Simulation summary

L21 CuRh$_2$Sn by r2SCAN meta-GGA → bulk modulus 200 GPa
alumotantite (AlO$_4$Ta) by r2SCAN meta-GGA → bulk modulus 262 GPa
GeO$_6$Pa$_2$ (P$\bar{1}$) by r2SCAN+rVV10 → bulk modulus 126 GPa
In$_2$RhY (Cmcm) by DFT (PBEsol) → bulk modulus 99 GPa
V4InSnC2 (P-6m2) by r2SCAN meta-GGA → bulk modulus 147 GPa
C$_{10}$H$_{18}$O$_4$Pb (P$\bar{1}$) by r2SCAN+rVV10 → bulk modulus 14 GPa
Be$_5$Fe (F$\bar{4}$3m) by r2SCAN meta-GGA → bulk modulus 127 GPa
C$_3$Ta$_2$W$_2$ (C2/m) by HSE06 hybrid DFT → bulk modulus 330 GPa
LaOPZn (P4/nmm) by r2SCAN meta-GGA → bulk modulus 80 GPa
Cd$_3$SSe$_2$TeZn (Amm2) by DFT (PBEsol) → bulk modulus 52 GPa
As$_2$Cu$_2$MnO$_8$Zn (P1) by r2SCAN+U → bulk modulus 51 GPa
TaPt3 (Pm-3m) by PET-OMat-S (machine-learned potential) → bulk modulus 282 GPa
BiGaLa$_4$N (Cmcm) by r2SCAN+rVV10 → bulk modulus 59 GPa
CrGeOS (Amm2) by r2SCAN+rVV10 → bulk modulus 48 GPa
Ba$_2$CaO$_3$ (P$\bar{3}$m1) by r2SCAN meta-GGA → bulk modulus 84 GPa
SrZnSn (P63/mmc) by r2SCAN meta-GGA → bulk modulus 43 GPa
NiSc$_6$Sn$_2$ (P$\bar{6}$2m) by r2SCAN meta-GGA → bulk modulus 77 GPa
Zn3Fe2Ga4Te12 (I-42m) by r2SCAN+rVV10 → bulk modulus 37 GPa
Ag$_3$Mg$_2$Pd$_4$ (C2/m) by r2SCAN meta-GGA → bulk modulus 121 GPa
RbTlHfF6 (P312) by PET-MAD-S 1.6 (machine-learned potential) → bulk modulus 19 GPa
AgCa$_2$NSr (P4/mmm) by r2SCAN+rVV10 → bulk modulus 49 GPa
HoZn (Pm-3m) by r2SCAN meta-GGA → bulk modulus 69 GPa
Ca$_3$Ga$_3$Ni$_2$ (C2/m) by DFT (PBEsol) → bulk modulus 51 GPa
CdCu$_2$S$_2$SiTe$_2$ (Fmm2) by r2SCAN meta-GGA → bulk modulus 62 GPa